Ca3IrO6 (space group R-3) | DFT-r2SCAN | ab-plane hole mass: 8.0 m_0 | hole effective mass along c: 7.8 m_0
MgB₂C₂(112) surface (space group No. 64), top layer half a layer of B₄C₂, then C, from the bulk band edges | DFT-HSE06 | surface EA: 3.4 eV